Computed values

Task: estimate the SCAN result for CrRaS2 (No. 129) (ferromagnetic (110) planes stacked antiferromagnetically) (remark: doubtful: it includes the strain energy of another functional's geometry).
Answer: total energy with respect to the ferromagnetically initialized calculation 70.69 meV per Cr atom